Computed values

formula & space group & system & functional & result \\
\hline
bismuth scandium sulfide BiScS₃ & P2₁/m, #11 & - & r2SCAN+rVV10 & K/G 2.14; longitudinal sound velocity 3.25 km/s; shear wave velocity 1.74 km/s; mean sound velocity v_m 1.95 km/s; T_Debye 198 K; κ_ph,min 0.44 W/m-K \\
intermetallic TiAu₃Zn₂ & P4/mmm, #123 & - & DFT-r2SCAN & nearest-neighbour Au–Zn distance 2.73 Å; nearest-neighbour Ti–Au distance 2.82 Å \\
ordered SrMgSi₀.₅Ge₀.₅ & Ima2, #46 & - & PET-OMAD-S (machine-learned potential) & K_0 41 GPa \\
intermetallic Pd₆Al & R3̄m, #166 & - & DFT-r2SCAN & D(E_F) 0.82 per eV per atom \\
ordered BaTe₀.₂Se₀.₈ & Immm, #71 & n-type carriers & HSE06+SOC & thermopower at room temperature for a doping level of 1e+18 cm⁻³ -491 μV/K; thermopower at room temperature for a doping level of 1e+19 cm⁻³ -296 μV/K; thermopower at room temperature for a doping level of 1e+20 cm⁻³ -120 μV/K; thermopower at room temperature for a doping level of 1e+21 cm⁻³ -33 μV/K \\
BeSiBN3 & C222 & - & DFT-r2SCAN & formation energy from the elements -1.25 eV/atom \\
Cu₃SiSe₂S₂ & C2, #5 & - & DFT-r2SCAN & number of electrons in occupied 3d states per Cu atom 9.7; barycentre of the filled part of the Cu 3d band referenced to the Fermi energy -2.13 eV; number of electrons in occupied 3p states per Si atom 2.2; number of electrons in occupied 4p states per Se atom 4.7; barycentre of the filled part of the Se 4p band referenced to the Fermi energy -3.56 eV; number of electrons in occupied 3p states per S atom 4.8 \\
intermetallic YZrCu₄ & Pmmm, #47 & - & DFT-r2SCAN & D(E_F) 0.65 per eV per atom \\